A Rh interstitial (Rh_i) in HgRh2Se4 in Fd-3m, cubic (in the growth environment that most promotes this defect) was studied in r²SCAN with HSE06 band edges, where its formation energy E_f of the defect with charge +4 for a Fermi level at the top of the valence band equals 2.10 eV, its formation energy E_f of the defect with charge +3 for a Fermi level at the top of the valence band equals 1.70 eV, its formation energy E_f of the defect with charge +1 for a Fermi level at the top of the valence band equals 1.47 eV and its formation energy E_f of the defect with charge 0 for a Fermi level at the top of the valence band equals 2.41 eV.

Within r²SCAN+rVV10, HfS3 in Cmcm (remark: elastically unstable) is found to have an elastic constant C11 of 118 GPa, an elastic constant C12 of 7.6 GPa, an elastic constant C13 of 22.8 GPa, an elastic constant C22 of 49.7 GPa, an elastic constant C23 of 16.4 GPa and an elastic constant C33 of 165 GPa.

Within optB88-vdW, a neutral vacant Sn site (Vac_Sn) (next to 3 Ge and 1 Sn) in ordered Sn0.5Ge0.25Si0.25 in Cm, monoclinic (24-atom supercell, referenced to the pure elements) (remark: doubtful: it includes the strain energy of another functional's geometry) is found to have a defect formation energy of 1.61 eV.

C12H22Br2MgN10O6 in P-1, triclinic was studied in r²SCAN+rVV10 shifted to the HSE06 gap, where its long-wavelength index of refraction equals 1.73, its high-frequency relative permittivity equals 2.98, its index of refraction n for 589 nm light equals 1.77, its optical anisotropy Δn in the long-wavelength limit equals 0.364, its birefringence Δn at 589 nm equals 0.418 and its Abbe coefficient equals 22.

A two-dimensional crystal of InGe6Te8 in R-3, rhombohedral (2 ML) was studied in HSE12s, where its electronic DOS in a window of about ±0.2 eV centered on the Fermi energy equals 0.467 states/eV per atom.

Bi3O2(AsO4)2 in P-1 was studied in r2SCAN, where its number of electrons in occupied 4p states per As atom equals 1.2, its mean energy of the filled arsenic 4p states measured from the valence band edge equals -4.80 eV, its number of electrons in occupied 2p states per O atom equals 5.0 and its mean energy of the filled oxygen 2p states measured from the valence band edge equals -2.49 eV.

NdFe4B in P6/mmm, hexagonal was studied in r2SCAN, where its E_form of the lowest-energy stoichiometric antisite pair equals 1.95 eV.

Within PBEsol, CaAlNbIr2 in I-4m2, tetragonal is found to have an elastic stiffness constant C33 of 239.7 GPa, an elastic stiffness constant C44 of 33.73 GPa, a direction-averaged Drude plasma frequency of 3.462 eV, an ab-plane unscreened plasma frequency of 3.363 eV, an unscreened plasma frequency along c of 3.652 eV and a ρ × λ (directional average) of 14.66 10⁻¹⁶ Ω m².

Within HSE06, In2AlAs3 in C2221, orthorhombic (constrained to the In2AlP3 lattice) is found to have a calculated smallest direct gap of 1.839 eV.

Within r²SCAN, against HSE06's band edges, the Mn interstitial (Mn_i) in pretulite (ScPO4) is found to have a donor level below the CBM of 1.34 eV, an acceptor charge transition level referenced to the VBM of 5.36 eV and an energy separation between the deepest defect level and the nearest band edge of 2.45 eV.

Mg2Si2P3As in C2, monoclinic was studied in PET-OMat-S (machine-learned potential), where its lowest q = 0 optical phonon frequency ν_opt (minus sign if imaginary) equals 102.5 cm⁻¹.

Within r²SCAN+rVV10, BSe in P-3m1, trigonal (remark: without LO-TO splitting) is found to have a maximum zone-center phonon frequency (no LO-TO splitting) of 1041 cm⁻¹.